Compound	Symmetry	Functional	Cell volume V (Z = 4) [Å³]
MgZrO3 (magnesium zirconate)	Imma, No. 74	HSE06 hybrid DFT	235.2